Computed values

YInOTe$_2$ (space group P4/nmm, tetragonal) by r2SCAN => unit cell volume 265.5 Å³, number of formula units Z 2, volume per atom 26.55 Å³
Y2SbTe (space group P4/mmm) by r2SCAN => unit cell volume 118.2 Å³, number of formula units Z 1
orthorhombic NiGe by SevenNet-l3i5 (machine-learned potential) => unit cell volume (8 atoms) 108.7 Å³, volume per atom 13.59 Å³
La$_2$FeAlO$_6$ (space group R-3, rhombohedral) by r²SCAN+U => unit cell volume (hexagonal axes) 347.1 Å³, number of formula units Z 3
Y$_3$TaO$_7$ (space group Cmcm, orthorhombic) by MACE-MPA-0 (machine-learned potential) => unit cell volume 596.4 Å³, number of formula units Z 4, volume per atom 13.56 Å³
HfTi$_2$Ru$_2$NiGa$_2$Al (space group Amm2, orthorhombic) by PBEsol => unit cell volume (Z = 2) 268.4 Å³
FeGaSi (space group F-43m, cubic) by HSE06 (remark: doubtful: a missing or small moment may come from starting with too little spin, or none) => unit cell volume 163.7 Å³, number of atoms in the cell 12
ordered Na$_{0.5}$Li$_{1.5}$BeTeS (space group Cm, monoclinic) by r2SCAN => unit cell volume 391.0 Å³, number of atoms in the cell 20
Ir$_5$Pd (space group P4/mmm, tetragonal) by HSE06 => unit cell volume 84.63 Å³, number of formula units Z 1
ordered Ba$_{0.75}$Sr$_{0.25}$MoO$_4$ (space group P1, triclinic) by HSE06 => unit cell volume 392.2 Å³, number of atoms in the cell 24
hexagonal Pu$_2$O$_3$ by r2SCAN => unit cell volume (Z = 1) 74.75 Å³
LaTaAs2 (space group R-3m) by optB88-vdW => unit cell volume (hexagonal axes) 273.5 Å³, number of formula units Z 3